{"compound": "Cl2H4O2Si2", "space_group": "P1", "method": "r2SCAN+rVV10", "magnetic moment per formula unit [μB]": 0.00}
{"compound": "KMnInAs2", "space_group": "P3m1", "method": "r²SCAN", "net moment [μB/formula unit]": 0.00}
{"compound": "Cl6FeTi", "space_group": "R3", "method": "HSEsol", "remark": "another spin order may be lower", "total spin moment [μB/formula unit]": 4.0}
{"compound": "sodium indium tungstate", "space_group": "P2/c", "method": "r²SCAN", "net magnetic moment [μB per formula unit]": 0.00}
{"compound": "HfCo6Be6", "space_group": "C2/m", "method": "r²SCAN", "net magnetic moment [μB per formula unit]": 8.3}
{"compound": "spinel cobalt chromite", "space_group": "Fd-3m", "method": "PBE0", "total spin moment [μB per formula unit]": 3.00}
{"compound": "O9V8", "space_group": "Cm", "method": "r2SCAN+U", "net magnetic moment [μB/formula unit]": 0.00}
{"compound": "RuSeZr", "space_group": "P4/nmm", "method": "r²SCAN", "remark": "the magnetic order is undecided", "net magnetic moment [μB/formula unit]": 0.56}
{"compound": "Rh5Sc2Si", "space_group": "Cmmm", "method": "r²SCAN", "total spin moment [μB/formula unit]": 0.00}
{"compound": "ClSSc", "space_group": "Pmmn", "method": "rev-vdW-DF2", "magnetic moment per formula unit [μB]": 0.00}
{"compound": "B16Cu16OSe31", "space_group": "P2", "method": "r2SCANh", "net magnetic moment [μB per formula unit]": 0.00}
{"compound": "AuGaZr2", "space_group": "Amm2", "method": "r²SCAN", "magnetic moment [μB per formula unit]": 0.00}